Computed values

MgAl$_{2}$SnO$_{6}$ (R3); DFT-LDA; cell volume V (hexagonal axes): 286.5 Å³; number of atoms in the cell: 30; volume per atom: 9.551 Å³
ordered In$_{0.75}$Ga$_{0.25}$As (Pmm2); DFT-LDA; cell volume V (8 atoms): 209.7 Å³
HoNiGe (Pnma); GGA-PBE; cell volume V: 210.6 Å³; number of atoms in the cell: 12
FeV$_{2}$Si$_{2}$ (P4/mbm); SevenNet-0 (machine-learned potential) (remark: doubtful: it relaxed to a cell whose proportions differ from the given one's by over 8%); cell volume V (Z = 2): 125.8 Å³